First-principles data

DFT-r2SCAN gives Nb2Rh9Ga in P4/mmm a Fermi-level DOS projected onto Nb 4d orbitals (per eV per Nb atom) of 0.44, a Fermi-level DOS projected onto Rh 4d orbitals (per eV per Rh atom) of 0.61, a Fermi-level DOS projected onto Ga 4s orbitals (per eV per Ga atom) of 0.084 and a Fermi-level DOS projected onto Ga 4p orbitals (per eV per Ga atom) of 0.15.
DFT-r2SCAN predicts that the (10-10) face of PbAl2ZrO6 in P-3m1 (11.9 Å thick) has a surface IP of 5.08 eV.
r²SCAN+rVV10 with HSE06 band edges gives Cu_i in CuTiPSe5 in P-1 a no. of unpaired e⁻ (charge +1) of 0.00 and a no. of unpaired e⁻ (charge 0) of 1.
DFT-r2SCAN gives melilite-type Eu2Be2SiO7 an energy separation between the spin-up and spin-down valence band maxima of 0.67 eV and an onset of opposite-spin states above the bottom of the conduction band of 3.92 eV.
DFT-r2SCAN predicts that MgCN2 in I-42d (remark: without LO-TO splitting) has a highest optical phonon frequency at Γ of 2121 cm-1.
DFT-HSE06 predicts that Sr4CdPbP2As2 in Pm has an electron effective mass m* of 0.28 m0.
r²SCAN shifted to the HSE06 gap with spin–orbit coupling predicts that FrK2At3 in P-3m1 has a n(0) of 1.85, an electronic contribution to the dielectric constant of 3.43, a refractive index at 589 nm of 1.93, a long-wavelength Δn of 0.012, a Δn(589 nm) of 0.017 and an Abbe coefficient of 13.
DFT-r2SCAN predicts that Ho3Ni6Ga2 in Im-3m has a L* value of 85, an a* of -2, a CIE b* of 12 and a CIELAB chroma C* of 12.